DFT results

Q: What does r2SCAN meta-GGA give for RuMn₃Ta₂ (P6₃/mmc)?
A: The magnetic moment is 0.00 μB/formula unit.

Q: What does r²SCAN+D4 give for MoTeS (I4̄m2)?
A: The magnetic moment is 0.00 μB/formula unit.